First-principles data

compound  symmetry  theory  heat capacity at constant pressure at 300 K by a learned potential [J/(mol K)]  experiment
Cu3Sb  P63/mmc, No. 194  a learned potential, quasi-harmonic to first order, at constant pressure, on a structure that the potential relaxed and DFT didn't  100.8  Cu3Sb (phase not stated): heat capacity 100 J/(mol K) (290 to 373 K, mean over 17-100 C)
Rb2KVF6  I4/m  PET-OMat, quasi-harmonic to first order, at constant pressure (on a structure that the potential relaxed and DFT didn't)  232  -
Cu2SrO3  Cmmm, No. 65  PET-OMat, quasi-harmonic to first order, at constant pressure (on a structure that the potential relaxed and DFT didn't)  130.8  -
MnO2  P2/m, No. 10  PET-OMat, quasi-harmonic to first order, at constant pressure (on a structure that the potential relaxed and DFT didn't)  53.7  MnO2 (phase not stated): heat capacity 54.1 J/(mol K) (298 K)